Calculated properties

At the r²SCAN with HSE06 band edges level, Ti_La in LaHPo (P-6m2) shows an emission bandwidth at 300 K for hole capture by a center of charge 0 of 0.47 eV.
According to r²SCAN with HSE06 band edges, vanadium replacing zinc in ZnYPO (R-3m) has a full width at half maximum of the emission band at 300 K for electron capture at charge +1 of 0.31 eV.
At the r²SCAN with HSE06 band edges level, interstitial S in Zn4Se3S (R3m) shows a full width at half maximum of the emission band at 300 K for electron capture at charge +1 of 0.29 eV.
According to r²SCAN+rVV10 with HSE06 band edges, Te_i in AgCaSbTe3 (P21/m) has a full width at half maximum of the emission band at 300 K for electron capture at charge +1 of 0.24 eV.
At the r²SCAN+rVV10 with HSE06 band edges level, Co_Mg in MgCu2SiTe3S (Cm) shows an emission bandwidth at 300 K for hole capture by a center of charge -1 of 0.21 eV.
According to r²SCAN with HSE06 band edges, Cl_O in LuSeO3F (P21/m) (site 2e at 0.08 0.25 0.47) has a full width at half maximum of the emission band at 300 K for electron capture at charge +1 of 0.81 eV.
According to r²SCAN with HSE06 band edges, Ni_Si in Ba2Si5N8 (Pmn21) (site 4b at 0.25 0.66 0.19) (remark: further charges may be stable) has an emission bandwidth at 300 K for hole capture by a center of charge -2 of 0.57 eV.
According to r²SCAN+rVV10 with HSE06 band edges, interstitial Sb in InAlSb2 (P-4m2) (remark: further charges may be stable) has an emission bandwidth at 300 K for hole capture by a center of charge -1 of 0.21 eV.